Simulation summary

When the cobalt aluminum silicide Co2Al3Si in Pn-3m is calculated with PET-OMAD-S (machine-learned potential), the volume of the unit cell is 167.9 Å³, the number of formula units Z is 2 and the volume per atom is 13.99 Å³.